Computed values

| formula | symmetry | theory | result |
|---|---|---|---|
| cubic La2 Sb1 Te1 | No. 227 | DFT (PBEsol) | unit cell volume 2123 Å³; number of formula units Z 16 |
| orthorhombic Mo1 O4 W1 | No. 65 | RPBE | unit cell volume 137.1 Å³; number of formula units Z 2 |
| tetragonal Co1 Hf1 Ni1 Si2 | No. 119 | DFT (PBE) | conventional cell volume (Z = 2) 135.2 Å³; volume per atom 13.52 Å³ |
| orthorhombic TiNiSi | No. 62 | DFT (PBEsol) | cell volume V 153.5 Å³; number of atoms in the cell 12 |
| orthorhombic B1 Cl4 I2 W1 | No. 51 | r2SCAN+U+rVV10 | unit-cell volume 491.8 Å³; number of formula units Z 2 |
| tetragonal Ge3 Si7 | No. 119 | r2SCAN meta-GGA | unit cell volume 417.7 Å³; number of formula units Z 2 |
| tetragonal Fe2 Ti3 Zn1 | No. 123 | SevenNet-l3i5 (machine-learned potential) | volume of the unit cell 82.22 Å³; number of formula units Z 1 |
| tetragonal F8 Pa1 Rb3 | No. 139 | r2SCAN meta-GGA | unit cell volume (24 atoms) 465.1 Å³ |
| triclinic Ba2 Br3 Se1 | No. 2 | rev-vdW-DF2 | conventional cell volume 413.9 Å³; number of atoms in the cell 12 |
| orthorhombic Pb2 S3 Sr1 | No. 71 | DFT (PBEsol) | unit-cell volume 312.9 Å³; number of formula units Z 2; volume per atom 26.08 Å³ |
| FeTa2WO6F6 | R-3 | r2SCAN+U+rVV10 | volume of the unit cell (hexagonal axes) 653.3 Å³; number of formula units Z 3; volume per atom 13.61 Å³ |
| trigonal C2 Nb2 Ti1 | No. 164 | r2SCAN meta-GGA | unit cell volume 63.10 Å³; number of formula units Z 1 |